Calculated properties

crystal; symmetry; theory; result; lab value
alpha-HoSF; -; DFT (r2SCAN); "G 65.0 GPa; tensile modulus 165 GPa; Poisson coefficient 0.27; ρ 7.56 g/cm³; hydrostatic bulk modulus 120 GPa; A_U 0.13"; density 7.46 g/cm³ (tetragonal PbFCl type, X-ray density)
rhombohedral Ti2W5; R-3m; DFT (r2SCAN); "G 92.0 GPa; tensile modulus 246 GPa; Poisson coefficient 0.34; ρ 15.2 g/cm³; hydrostatic bulk modulus 248 GPa; A_U 0.14"; -
Sc8CN3; R-3m; DFT (r2SCAN); "G 61 GPa; tensile modulus 152 GPa"; -
cubic AuGaCr4S8; F-43m; DFT (r2SCAN); "G 40.0 GPa; tensile modulus 105 GPa; Poisson coefficient 0.32; ρ 4.75 g/cm³; hydrostatic bulk modulus 95.8 GPa; A_U 0.10"; -
monoclinic CuMg4O5; C2; r2SCAN+U; "G 104 GPa; tensile modulus 259 GPa"; -
cubic Rb2PtH6; Fm-3m; DFT (r2SCAN); "G 7.7 GPa; tensile modulus 19.8 GPa; Poisson coefficient 0.30; ρ 4.02 g/cm³; hydrostatic bulk modulus 16.2 GPa; A_U 0.01"; -
hexagonal Ta2PdAl3; P63/mmc; DFT (r2SCAN); "G 116 GPa; tensile modulus 287 GPa; Poisson coefficient 0.24; ρ 9.88 g/cm³; hydrostatic bulk modulus 181 GPa; A_U 0.02"; -
orthorhombic Ba4AlSn3; Pmm2; DFT (r2SCAN); "G 18.0 GPa; tensile modulus 44.7 GPa; Poisson coefficient 0.24; ρ 4.89 g/cm³; hydrostatic bulk modulus 28.9 GPa; A_U 0.51"; -